tetragonal calcium disilicide [No. 141] was studied in DFT (PBEsol), where its near-Fermi-level density of states (DOS, window half-width ≈ 0.4 eV) equals 0.278 states/eV per atom. Within DFT-LDA, tetragonal GaAl3Y2N6 [No. 99] (under 5 GPa pressure) is found to have a near-Fermi-level density of states (DOS, window half-width ≈ 0.4 eV) of 0.060 states/eV per atom. Within HISS, LaHfNbN3 [P21/m] is found to have a near-Fermi-level density of states (DOS, window half-width ≈ 0.4 eV) of 0.238 states/eV per atom. monoclinic Au3Sr2BaO6 [No. 12] was studied in WC, where its near-Fermi-level density of states (DOS, window half-width ≈ 0.4 eV) equals 1.059 states/eV per atom and its BaAuO2–SrAuO2 mixing energy (R-3m endmembers as reference) equals 1.245 meV/atom. Ta substituting for V in AlB2-type VB2 [P6/mmm] (1 in 8) was studied in HSE12s, where its near-Fermi-level density of states (DOS, window half-width ≈ 0.4 eV) equals 0.283 states/eV per atom. Sr2Ag3Zn [Fmmm] was studied in DFT (PBEsol), where its near-Fermi-level density of states (DOS, window half-width ≈ 0.4 eV) equals 0.508 states/eV per atom. Within HSEsol, Ni substituting for Ir (next to 6 Ir, 4 Mg and 4 Zr) in MgZr2Ir3 [P4/mmm] (1 in 12) is found to have a near-Fermi-level density of states (DOS, window half-width ≈ 0.4 eV) of 0.392 states/eV per atom. trigonal Al2Co2Ge [No. 164] was studied in rMGGAC, where its near-Fermi-level density of states (DOS, window half-width ≈ 0.4 eV) equals 0.610 states/eV per atom.